Computed values

When MnWO4 [C2/c] is calculated with r2SCAN+U+rVV10, the occupation n_3d per Mn atom is 5.1, the band center ε_3d − E$_{VBM}$ of occupied Mn states is -2.07 eV, the occupation n_5d per W atom is 3.0, the band center ε_5d − E$_{VBM}$ of occupied W states is -5.11 eV, the occupation n_2p per O atom is 4.9 and the band center ε_2p − E$_{VBM}$ of occupied O states is -3.57 eV.
When MgCdZn2Se4 [I-42m] is calculated with HSE06, the calculated direct band gap is 2.35 eV, the calculated density is 4.78 g/cc and the signed distance to the hull of all other phases (positive above) is 15 meV atom⁻¹.
When Mg$_2$BeS$_3$ [Cc] (shear strain of +4.5% between the [010] and [001] directions) is calculated with PBEsol, the frequency of the lowest Γ-point optical mode (negative values denote imaginary frequencies) is 90.11 cm-1, the mean high-frequency relative permittivity is 4.609 and the isotropically averaged refractive index n(λ → ∞) is 2.147.
We ran r2SCAN on CrNi$_7$ [P4/mmm] and found that its distance between nearest nickel atoms is 2.46 Å and its minimum Cr–Ni interatomic distance is 2.48 Å.